DFT results

Task: estimate the r2SCAN+rVV10 result for Bi5In2Ba5 [C2/m].
Answer: G 14.2 GPa, E 36.9 GPa, transverse contraction ratio 0.30, mass density 6.95 g/cm3, B 29.9 GPa and universal anisotropic index 0.50

Q: What does r2SCAN meta-GGA give for a neutral Mo-on-W antisite (next to 3 As and 4 P) in W2Mo2P5As3 [Cm] (36-atom cell)?
A: The mean outward NN displacement Δr around the defect is 0.001 angstrom and the maximum atomic displacement in the host lattice is 0.007 angstrom.

Task: estimate the r2SCAN+rVV10 result for LaSr2Ba3Te6 [C2/m].
Answer: resistivity × MFP, worst axis 75.4 ×10⁻¹⁶ Ω m²

Task: estimate the r2SCAN+rVV10 result for Cu2Bi2SrO4Se2 [I4/mmm].
Answer: free-carrier plasma energy without interband screening 2.55 eV, minimum Drude plasma frequency over polarization directions 0.55 eV, energy of the lowest-lying plasmon 1.47 eV, width of the transparent window on the high-energy side of the plasmon 0.25 eV, αs (opaque sample) 71 % and T_vis of a 10 nm film 78 %

Q: What does r2SCAN meta-GGA give for V3WC4 [Amm2] (remark: without LO-TO splitting)?
A: The highest phonon wavenumber at q = 0 (without LO–TO splitting) is 716 cm⁻¹.

Q: What does SOGGA11 give for Rh2RuCuTi8 [I4/mmm]?
A: The atomic volume is 15.9 Å3/atom.

Q: What does r2SCAN meta-GGA give for Os2Ca2Ge2C [C2/m]?
A: The N(EF) with SOC is 0.34 per eV per atom.

Task: estimate the r2SCAN meta-GGA result for LuNiSn [Pnma].
Answer: Ni quadrupolar coupling constant CQ (absolute value) 7.65 MHz, maximum nickel nuclear quadrupole resonance (NQR) frequency 4.29 MHz, EFG tensor eigenvalue Vzz for Sn 10.8 ×10²¹ V/m² and quadrupole asymmetry parameter for tin 0.06

Task: estimate the r2SCAN meta-GGA result for ZnIrNbO6 [P42nm].
Answer: ab-plane hole mass 7.3 m_e and mh* along c 1.3 m_e

Task: estimate the r2SCAN meta-GGA result for Ti4Ni3Rh2 [C2/m].
Answer: electronic density of states at the Fermi level N(EF) 0.80 per eV per atom

Task: estimate the rev-vdW-DF2 result for a (100) slab of SnHfSc [P4/nmm] (8.4 Å film) (remark: doubtful: it includes the strain energy of another functional's geometry).
Answer: specific surface energy 1.67 J/m²

Q: What does r2SCAN+rVV10 give for R-3m Sr3P2O8(0001) on R-3 In6WO12(0001)?
A: The ideal work of separation is 0.67 J/m², the closest atomic contact across the interface is 2.32 angstrom and the interface dipole Δ is -2.26 eV.